MnTaTe4 [C2/m] / r2SCAN+rVV10 / field gradient Vzz (Mn): 2.07 ×10²¹ V/m² / field gradient's asymmetry (Mn): 0.70 / quadrupole coupling size (Mn): 16.5 MHz / highest NQR line (Mn): 4.60 MHz / field gradient Vzz (Ta): 13.5 ×10²¹ V/m² / field gradient's asymmetry (Ta): 0.73
K3Hg11 [Immm, No. 71] / DFT-r2SCAN / wavelength (dip in reflectance): 570 nm / reflectance (dip in reflectance): 44 %